Hf16N16Sc7V in Fmmm was studied in DFT-r2SCAN (remark: the magnetic order is undecided), where its magnetic moment equals 0.00 μB per formula unit.
CaPdBN in P4/nmm was studied in DFT-r2SCAN, where its magnetic moment equals 0.00 μB/formula unit.
Within DFT-r2SCAN, Cr4O8PdZn in F-43m (remark: another spin order may be lower) is found to have a total spin moment of 10.00 μB per formula unit.
V7O12 in P-1 was studied in r2SCAN+U, where its magnetic moment per formula unit equals 11.00 μB.
Within DFT-r2SCAN, La3NdNi2O12Ti2 in P-1 (remark: 4f moments left out) is found to have a magnetic moment of 0.00 μB/formula unit.
Fe2Ir7MnNi2 in Cmm2 was studied in DFT-r2SCAN (remark: another spin order may be lower), where its magnetic moment equals 9.6 μB per formula unit.
Within r2SCANh, FeLa16O16S8Se3 in Cm (remark: the magnetic order is undecided) is found to have a total spin moment of 4.00 μB/formula unit.
Within DFT-r2SCAN, GeSnTe2 in P2_1/m is found to have a net magnetic moment per formula unit of 0.00 μB.
FeRu4Co4Ni in P4/m was studied in DFT-PBEsol (remark: doubtful; another spin order may be lower), where its net moment equals 8.40 μB/formula unit.
Within DFT-r2SCAN, EuIr2Sb2 in P4/nmm is found to have a total spin moment of 0.00 μB/formula unit.
Within WC, triiron aluminide in Fm-3m is found to have a net magnetic moment of 5.95 μB per formula unit.
Within r2SCAN+U, SrGe2O5 in P43 is found to have a net moment per formula unit of 0.00 μB.
Within DFT-r2SCAN, AlCu2Si2 in P4/nmm is found to have a total spin moment of 0.00 μB per formula unit.
Within r2SCAN+U, AlNiO8W2 in P2 is found to have a magnetic moment per formula unit of 1.00 μB.
AcNiO2 in P4/mmm was studied in DFT-r2SCAN, where its magnetic moment per formula unit equals 0.00 μB.
Within DFT (LDA), CoKO2 in I-42d is found to have a magnetic moment of 0.00 μB per formula unit.
K2S11 in C2 was studied in r2SCAN+rVV10, where its magnetic moment equals 0.00 μB/formula unit.
Within PBEsol+SOC, NpAs2 in Cmce (remark: another spin order may be lower) is found to have a total spin moment per formula unit of 3.07 μB.
Within DFT-PBEsol, Ni2PdPt in I-4m2 (remark: another spin order may be lower) is found to have a net moment per formula unit of 2.10 μB.
Within PBE+U, EuPRh2Si in I4/mmm is found to have a net magnetic moment of 0.00 μB/formula unit.
Sr2MgO2Cl2 in C2/m was studied in r2SCAN+rVV10, where its magnetic moment per formula unit equals 0.00 μB.
Cu2P3Ti2 in R-3m was studied in DFT-r2SCAN, where its magnetic moment per formula unit equals 0.00 μB.
TaS in P63/mmc was studied in DFT-r2SCAN, where its total magnetic moment equals 0.00 μB/formula unit.
Within DFT-HSE06, LiLuO6Ti2 in R3 is found to have a net magnetic moment of 0.00 μB per formula unit.